According to DFT (r2SCAN), MgNi2Sn [P63/mmc] has a plasma energy of 5.18 eV, a Fermi-surface rms average of vF of 5.74 ×10⁵ m/s, an interconnect figure of merit ρλ of 10.7 ×10⁻¹⁶ Ω m², a ħω_p,min of 5.11 eV, a largest intraband plasma frequency of 5.31 eV and a ρ × λ (best axis) of 9.80 ×10⁻¹⁶ Ω m².

At the PBEsol+D3 level, wurtzite CuH (-2.4% biaxial strain in the (0001) plane) shows a computed energy band gap of 0.17 eV.

At the DFT (r2SCAN) level, Na2Cu5Si4O14 [P-1, triclinic] shows a B/G ratio of 1.57, a vl of 5.43 km/s, a transverse acoustic velocity of 3.19 km/s, a vm of 3.53 km/s, a Debye temperature θD of 460 K and an amorphous limit of the lattice thermal conductivity of 1.3 W/m-K.

At the DFT (r2SCAN) level, Ca3Al2As4 [Pnnm] (at 300 K) shows a cubic force at classical thermal amplitudes (% of harmonic) of 18, a four-phonon percentage of the total scattering rate of heat-carrying phonons of 10 and a tunnelling contribution as a percentage of thermal conductivity of 5.

According to DFT (r2SCAN), RhIr2Pt [P4mm, tetragonal] has a mean atomic volume of 14.4 Å^3/atom.

According to PBEsol0+SOC, monoclinic fergusonite LuNbO4 (+1% biaxial strain in the (001) plane) has a lowest zone-center optical phonon frequency (negative if imaginary) of 112.8 cm-1.

At the DFT (r2SCAN) level, HgZn5S5Se [P3m1] (-2.4% uniaxial strain along [0001], other dimensions held) shows a strong-absorption onset (α = 10 μm⁻¹) of 3.503 eV, a power reflection coefficient at 589 nm of 20.00 %, a refractive index at 589 nm of 2.612, a k at 589 nm of 0.116, a refractive index at 193 nm of 2.508 and a k at 193 nm of 1.911.

At the hybrid DFT (HSE06) level, LaRuFeSi2 [I-4m2, tetragonal] shows a bulk modulus of 119 GPa.

At the DFT (r2SCAN) level, Ga8Si3GeO4 [C2, monoclinic] (+1.5% biaxial strain in the (100) plane) shows a DOS near EF (about ±0.4 eV) of 0.086 states/eV per atom, a strain energy of 4.137 meV atom⁻¹ and an average in-plane stress (tensile positive) of 2.687 GPa.

At the r²SCAN with HSE06 band edges level, Nb_Hf in Hf7ZrO16 [P1, triclinic] (site 1a at 0.02 0.02 0.5) shows an unpaired electron number in the q = +1 state of 0.00, an unpaired electron number in the q = 0 state of 1 and an unpaired electron number in the q = -1 state of 2.

At the HSE06 with r²SCAN's spin-orbit shift level, a bilayer with PtS2 on top of ZrS2 shows a computed band gap Eg of the bottom layer of 1.981 eV and a computed band gap Eg of the top layer of 2.621 eV.

According to DFT (r2SCAN), ScHfZr2N [P4/mmm, tetragonal] has a L* value of 72, a color coordinate a* of 5, a colour coordinate b* of -4 and a C* (CIELAB color) of 7.

At the DFT (r2SCAN) level, Fe2RhAu [P4/mmm, tetragonal] shows a mean Bader effective charge QB of Fe of 0.65 e, a mean Bader effective charge QB of Rh of -0.45 e and a mean Bader effective charge QB of Au of -0.84 e.

According to r²SCAN+rVV10, Ag3SiSe4 [I-42m, tetragonal] has a ρλ product along the least favorable axis of 29.0 ×10⁻¹⁶ Ω m².

According to DFT (r2SCAN), SrZrBiSbO8 [Cm, monoclinic] has a formation energy per atom of -2.12 eV per atom.

According to DFT (r2SCAN), Ta2AuC [P63/mmc, hexagonal] has an elastic constant C11 of 346 GPa, an elastic constant C12 of 160 GPa, an elastic constant C13 of 177 GPa, an elastic constant C33 of 370 GPa and an elastic constant C44 of 88.1 GPa.